Simulation summary

[r²SCAN+rVV10] a-Mg-Al-Si-O (cation ratio Mg:Al:Si = 50:40:10) (remark: a learned potential made the glass): Cahill-Watson-Pohl minimum thermal conductivity at T = 300 K = 1.3 W/m·K, Cahill–Pohl κ_min in the high-temperature limit = 1.7 W/m·K, longitudinal sound velocity = 7.26 km/s, transverse elastic wave velocity = 3.97 km/s
[DFT-r2SCAN] Cs2H6Pt (Fm-3m, #225): Pugh's ductility index (B/G) = 2.57, speed of sound (longitudinal) = 2.23 km/s, transverse wave speed cT = 1.13 km/s, average elastic wave velocity vm = 1.27 km/s, Debye temperature = 139 K, glass limit of κ_lat = 0.34 W/m·K
[DFT-PBEsol] GaInN3Sc (P3m1, #156), +0.75% uniaxial strain parallel to [0001]: calculated energy gap = 1.52 eV
[DFT-r2SCAN] Bi2NbTi5 (I4/mmm, #139): mean atomic volume = 18.9 Å3/atom